{"compound": "tetragonal Ti₂TaSn", "space_group": "No. 123", "method": "PBEsol+DMFT", "Sommerfeld constant [mJ/(mol K²)]": 7.068}
{"compound": "monoclinic BaY₃Ir", "space_group": "No. 11", "method": "r²SCAN", "ΔE_hull [meV/atom]": 94, "cohesive energy of the solid [eV per atom]": 4.69, "N(EF) [per eV per atom]": 0.82, "band value of the electronic specific heat coefficient [mJ/(mol K²)]": 9.65, "D_calc [g/cm3]": 5.99, "formation energy per atom including spin-orbit coupling [eV per atom]": -0.379}
{"compound": "TiNbPt6", "space_group": "P4/mmm", "method": "r²SCAN", "ΔE_hull [meV/atom]": 80, "cohesive energy of the solid [eV per atom]": 6.39, "N(EF) [per eV per atom]": 0.75, "band value of the electronic specific heat coefficient [mJ/(mol K²)]": 14.16, "D_calc [g/cm3]": 17.68, "formation energy per atom including spin-orbit coupling [eV per atom]": -0.723}
{"compound": "orthorhombic YScAl₂O₆", "space_group": "No. 31", "method": "r2SCAN, quasi-harmonic to first order, at constant pressure, with the electrons' part, if any", "r2SCAN isobaric heat capacity at 300 K [J/(mol K)]": 181}
{"compound": "VMoN2", "space_group": "P-6m2", "system": "(11-20) surface, 4.2 Å film", "method": "PBEsol+DMFT", "Sommerfeld constant [mJ/(mol K²)]": 10.176}
{"compound": "orthorhombic MnFe₄Co₆Si", "space_group": "No. 71", "method": "a learned potential, quasi-harmonic to first order, at constant pressure, without any electrons' part, on a structure that the potential relaxed and DFT didn't", "heat capacity at constant pressure at 300 K by a learned potential [J/(mol K)]": 274}
{"compound": "cubic SrMg₃Ge₂", "space_group": "No. 224", "method": "PBEsol", "mean linear thermal expansivity at 300 K [ppm/K]": 19.77, "average Grüneisen parameter at 300 K": 1.607, "molar heat capacity at constant pressure and 300 K [J/(mol K)]": 147.30, "third-law entropy at 298.15 K [J/(mol K)]": 225.24}
{"compound": "monoclinic Ta₂IrPd₆", "space_group": "No. 12", "method": "r²SCAN", "ΔE_hull [meV/atom]": 82, "cohesive energy of the solid [eV per atom]": 5.71, "N(EF) [per eV per atom]": 0.52, "band value of the electronic specific heat coefficient [mJ/(mol K²)]": 11.07, "D_calc [g/cm3]": 14.42, "formation energy per atom including spin-orbit coupling [eV per atom]": -0.411}
{"compound": "LaMgNiZn2", "space_group": "Imm2", "method": "r²SCAN", "ΔE_hull [meV/atom]": 67, "cohesive energy of the solid [eV per atom]": 2.91, "N(EF) [per eV per atom]": 0.62, "band value of the electronic specific heat coefficient [mJ/(mol K²)]": 7.35, "D_calc [g/cm3]": 6.02}
{"compound": "tetragonal MnFe₃Pt₂Al₆", "space_group": "No. 107", "method": "PBEsol+DMFT", "Sommerfeld constant [mJ/(mol K²)]": 64.21}
{"compound": "tetragonal TaCo", "space_group": "No. 123", "system": "cell parameters taken from TaPd", "method": "PBEsol+DMFT", "Sommerfeld constant [mJ/(mol K²)]": 11.550}
{"compound": "monoclinic Ti₂Au₅As₂", "space_group": "No. 11", "method": "PET-MAD, harmonic, on a structure that the potential relaxed and DFT didn't", "upper edge divided by lower edge of the lowest-frequency gap in the phonon spectrum computed with a machine-learning force field (1 without a gap)": 1, "MLIP zero-point energy E_ZPE [meV/atom]": 24.1, "vibrational entropy at 298 K by a learned potential [J/(mol K)]": 371.7}
{"compound": "cubic WRu₂Zn", "space_group": "No. 225", "system": "at a pressure of 5 GPa", "method": "PBEsol+DMFT", "Sommerfeld constant [mJ/(mol K²)]": 1.388}
{"compound": "monoclinic Ce₃ThPu₂N₆", "space_group": "No. 12", "method": "r²SCAN", "ΔE_hull [meV/atom]": 17, "cohesive energy of the solid [eV per atom]": 6.09, "N(EF) [per eV per atom]": 0.72, "band value of the electronic specific heat coefficient [mJ/(mol K²)]": 20.3, "D_calc [g/cm3]": 10.44, "formation energy per atom including spin-orbit coupling [eV per atom]": -1.673}
{"compound": "ScPd4Au5", "space_group": "P-1", "method": "r²SCAN", "ΔE_hull [meV/atom]": 15, "cohesive energy of the solid [eV per atom]": 4.16, "N(EF) [per eV per atom]": 0.30, "band value of the electronic specific heat coefficient [mJ/(mol K²)]": 7.1, "D_calc [g/cm3]": 14.62, "formation energy per atom including spin-orbit coupling [eV per atom]": -0.416}
{"compound": "V2MoCo9", "space_group": "P4/mmm", "method": "r²SCAN", "ΔE_hull [meV/atom]": 98, "cohesive energy of the solid [eV per atom]": 4.75, "N(EF) [per eV per atom]": 0.50, "band value of the electronic specific heat coefficient [mJ/(mol K²)]": 14.0, "D_calc [g/cm3]": 9.18}
{"compound": "tetragonal Ni₉GaGe₂", "space_group": "No. 123", "method": "r²SCAN", "ΔE_hull [meV/atom]": 0.0, "cohesive energy of the solid [eV per atom]": 4.63, "N(EF) [per eV per atom]": 0.58, "band value of the electronic specific heat coefficient [mJ/(mol K²)]": 16.4, "D_calc [g/cm3]": 9.31}
{"compound": "monoclinic ordered Sc₂Se₂.₅S₀.₅", "space_group": "No. 12", "method": "r²SCAN", "ΔE_hull [meV/atom]": 91, "cohesive energy of the solid [eV per atom]": 5.09, "N(EF) [per eV per atom]": 0.04, "band value of the electronic specific heat coefficient [mJ/(mol K²)]": 0.45, "D_calc [g/cm3]": 4.23}
{"compound": "rhombohedral V₂MoCr", "space_group": "No. 166", "method": "r²SCAN", "ΔE_hull [meV/atom]": 61, "cohesive energy of the solid [eV per atom]": 4.63, "N(EF) [per eV per atom]": 0.77, "band value of the electronic specific heat coefficient [mJ/(mol K²)]": 7.28, "D_calc [g/cm3]": 7.65}
{"compound": "cubic CoPdAs", "space_group": "No. 216", "system": "cell parameters taken from RuPdAs", "method": "PBEsol+DMFT", "Sommerfeld constant [mJ/(mol K²)]": 11.559}
{"compound": "monoclinic Rb₂Se₂O₇", "space_group": "No. 15", "method": "r²SCAN", "CV at 50 K [J/(mol K)]": 80, "CV at 100 K [J/(mol K)]": 129, "CV at 200 K [J/(mol K)]": 182, "CV at 298 K [J/(mol K)]": 211, "CV at 600 K [J/(mol K)]": 251, "CV at 1000 K [J/(mol K)]": 265}
{"compound": "orthorhombic La₃SnO₆", "space_group": "No. 36", "method": "r²SCAN", "ΔE_hull [meV/atom]": 118, "cohesive energy of the solid [eV per atom]": 6.32, "N(EF) [per eV per atom]": 0.08, "band value of the electronic specific heat coefficient [mJ/(mol K²)]": 1.8, "D_calc [g/cm3]": 6.36, "formation energy per atom including spin-orbit coupling [eV per atom]": -3.113}
{"compound": "hexagonal molybdenum monoarsenide (MoAs)", "space_group": "No. 187", "system": "cell parameters taken from MoP", "method": "PBEsol+DMFT", "Sommerfeld constant [mJ/(mol K²)]": 2.058}
{"compound": "SrFeRhP2", "space_group": "I-4m2", "method": "PBEsol+DMFT", "Sommerfeld constant [mJ/(mol K²)]": 6.250}
{"compound": "a-Ta₂O₅–TiO₂–Nb₂O₅ (40.9 mol% Ta₂O₅, 54 mol% TiO₂, 5.1 mol% Nb₂O₅)", "method": "r2SCAN+rVV10", "remark": "a learned potential made the glass", "lattice vibrational entropy at 300 K [k_B per atom]": 2.31, "zero-point energy (ZPE) [meV/atom]": 72.9}
{"compound": "orthorhombic V₁₅Cr", "space_group": "No. 65", "method": "r²SCAN", "ΔE_hull [meV/atom]": 5, "cohesive energy of the solid [eV per atom]": 4.59, "N(EF) [per eV per atom]": 1.47, "band value of the electronic specific heat coefficient [mJ/(mol K²)]": 55.5, "D_calc [g/cm3]": 6.40}
{"compound": "rhombohedral Y₈Bi₃SbTe₄", "space_group": "No. 166", "method": "r2SCAN+rVV10", "ΔE_hull [meV/atom]": 6, "cohesive energy of the solid [eV per atom]": 4.86, "N(EF) [per eV per atom]": 0.39, "band value of the electronic specific heat coefficient [mJ/(mol K²)]": 14.7, "D_calc [g/cm3]": 6.85, "formation energy per atom including spin-orbit coupling [eV per atom]": -1.392}
{"compound": "monoclinic VCo₂Pt₆", "space_group": "No. 12", "method": "r²SCAN", "ΔE_hull [meV/atom]": 65, "cohesive energy of the solid [eV per atom]": 5.63, "N(EF) [per eV per atom]": 0.76, "band value of the electronic specific heat coefficient [mJ/(mol K²)]": 16.20, "D_calc [g/cm3]": 17.37, "formation energy per atom including spin-orbit coupling [eV per atom]": -0.261}
{"compound": "cubic Ru₃Rh", "space_group": "No. 221", "method": "PBEsol", "mean linear thermal expansivity at 300 K [ppm/K]": 7.476, "average Grüneisen parameter at 300 K": 2.508, "molar heat capacity at constant pressure and 300 K [J/(mol K)]": 98.20, "third-law entropy at 298.15 K [J/(mol K)]": 122.24}
{"compound": "tetragonal manganese mononitride (MnN)", "space_group": "No. 87", "method": "PBEsol+DMFT", "Sommerfeld constant [mJ/(mol K²)]": 4.870}
{"compound": "cubic La₁₂Ni₆Pb", "space_group": "No. 204", "method": "PBEsol+DMFT at 600 K with a fixed double counting", "magnetic-ion share of the DMFT DOS at the gap edge where that share is smaller (0 if gapless or if a wide band sets the gap) [%]": 0.00, "electronic heat capacity coefficient by DMFT [mJ/(mol K²)]": 63.1}
{"compound": "orthorhombic KCeCoS₃", "space_group": "No. 63", "method": "r²SCAN", "ΔE_hull [meV/atom]": 32, "cohesive energy of the solid [eV per atom]": 4.65, "N(EF) [per eV per atom]": 0.38, "band value of the electronic specific heat coefficient [mJ/(mol K²)]": 5.34, "D_calc [g/cm3]": 3.67}